Computed values

r²SCAN+rVV10 run on magnesium indium fluoride (MgInF5) [C2/c] finished: cell volume V (28 atoms) = 362.0 Å³
r²SCAN+U run on Fe3O2F5 [P2_1/c] finished: cell volume V (40 atoms) = 464.0 Å³, volume per atom = 11.60 Å³
MACE-MPA-0 (machine-learned potential) run on lanthanum silver oxide (LaAgO2) [R-3m] finished: cell volume V (hexagonal axes, 12 atoms) = 240.5 Å³
PET-OMAD-S (machine-learned potential) run on AgCuZnSiSe4 [I-4] finished: cell volume V (16 atoms) = 353.7 Å³, volume per atom = 22.11 Å³
SevenNet-l3i5 (machine-learned potential) run on ordered Hf0.5Zr0.5O2 [P2_1/c] finished: cell volume V (12 atoms) = 156.3 Å³
PET-MAD-S 1.6+D3(BJ) (machine-learned potential) run on indium gallium antimonide (In3Ga2Sb5) [Cm] finished: cell volume V = 638.4 Å³, number of formula units Z = 2
DFT-r2SCAN run on copper aluminum silicide (Cu15Al4Si) [P4/mmm] finished: cell volume V = 239.6 Å³, number of formula units Z = 1, volume per atom = 11.98 Å³
DFT-HSE06 run on lithium platinum carbide (Li2PtC6) [R-3m] finished: cell volume V (hexagonal axes) = 423.4 Å³, number of formula units Z = 3, volume per atom = 15.68 Å³
DFT-PBEsol run on SnGe [P63/mmc] finished: cell volume V = 228.2 Å³, number of atoms in the cell = 8
r²SCAN+U run on KFe3(SO4)2(OH)6 [R-3m] finished: cell volume V (hexagonal axes, Z = 3) = 799.5 Å³
DFT-r2SCAN run on lithium strontium bromide (LiSrBr3) [R3c] finished: cell volume V (hexagonal axes) = 903.0 Å³, number of formula units Z = 6
DFT (LDA) run on scandium aluminum oxide (ScAlO3) [R3c] finished: cell volume V (hexagonal axes, 30 atoms) = 283.1 Å³
BEEF-vdW run on TaNb3Ir2Al6 intermetallic [P3m1] finished: cell volume V = 187.6 Å³, number of formula units Z = 1, volume per atom = 15.63 Å³
PET-OMat-S (machine-learned potential) run on lanthanum yttrium ruthenium silicide (La2YRu3Si6) [C2/m] finished: cell volume V = 453.8 Å³, number of formula units Z = 2
DFT (LDA) run on platinum silicide (PtSi) [P4/nmm] finished: cell volume V (Z = 2) = 56.53 Å³
DFT-r2SCAN run on calcium oxide (CaO) [P6_3/mmc] finished: cell volume V = 66.14 Å³, number of formula units Z = 2